| Crystal | Space group | Method | Heat capacity at constant pressure at 300 K by a learned potential [J/(mol K)] | expt. |
|---|---|---|---|---|
| Co3(AsO4)2 | P21/c | a learned potential, quasi-harmonic to first order, at constant pressure, on a structure that the potential relaxed and DFT didn't | 239 | - |
| HfTa2B4 | Immm | a learned potential, quasi-harmonic to first order, at constant pressure, without any electrons' part, on a structure that the potential relaxed and DFT didn't | 124.6 | - |
| geikielite (TiMgO3) | R-3 | a learned potential, quasi-harmonic to first order, at constant pressure, without any electrons' part, on a structure that the potential relaxed and DFT didn't | 91.5 | heat capacity 91.19 J/(mol K) (298 K) |
| TiNi8Ga3 | P2/m | a learned potential, quasi-harmonic to first order, at constant pressure, without any electrons' part, on a structure that the potential relaxed and DFT didn't | 283 | - |
| cubic Co8La3 | Im-3m | a learned potential, quasi-harmonic to first order, at constant pressure, without any electrons' part, on a structure that the potential relaxed and DFT didn't | 268 | - |
| cubic AlOs | Pm-3m | a learned potential, quasi-harmonic to first order, at constant pressure, on a structure that the potential relaxed and DFT didn't | 45.0 | - |
| monoclinic WMg3O6 | Pc | a learned potential, quasi-harmonic to first order, at constant pressure, without any electrons' part, on a structure that the potential relaxed and DFT didn't | 187 | - |
| orthorhombic Co2Ti2H | Cmce | a learned potential, quasi-harmonic to first order, at constant pressure, without any electrons' part, on a structure that the potential relaxed and DFT didn't | 99.0 | - |
| cubic Sn3N4 | Fd-3m | a learned potential, quasi-harmonic to first order, at constant pressure, without any electrons' part, on a structure that the potential relaxed and DFT didn't | 128.1 | - |
| tetragonal Zr4HfC5 | I4/m | a learned potential, quasi-harmonic to first order, at constant pressure, without any electrons' part, on a structure that the potential relaxed and DFT didn't | 188 | - |
| rocksalt ZrC | Fm-3m | a learned potential, quasi-harmonic to first order, at constant pressure, without any electrons' part, on a structure that the potential relaxed and DFT didn't | 37.4 | heat capacity 37.8 J/(mol K) (B1) |
| monoclinic W3Al2N6 | Cm | a learned potential, quasi-harmonic to first order, at constant pressure, without any electrons' part, on a structure that the potential relaxed and DFT didn't | 182 | - |
| cubic Ga3Ni8TiMg3Ge | Pm-3m | a learned potential, quasi-harmonic to first order, at constant pressure, on a structure that the potential relaxed and DFT didn't | 381 | - |
| Ni2GeO4 | Fd-3m | a learned potential, quasi-harmonic to first order, at constant pressure, without any electrons' part, on a structure that the potential relaxed and DFT didn't | 128.8 | - |
| tetragonal Cu2BaO2 | I41/amd | a learned potential, quasi-harmonic to first order, at constant pressure, without any electrons' part, on a structure that the potential relaxed and DFT didn't | 107.5 | - |
| triclinic Na4GeO4 | P-1 | a learned potential, quasi-harmonic to first order, at constant pressure, on a structure that the potential relaxed and DFT didn't | 185.4 | - |
| monoclinic Y2Si2O7 | C2 | a learned potential, quasi-harmonic to first order, at constant pressure, without any electrons' part, on a structure that the potential relaxed and DFT didn't | 188 | - |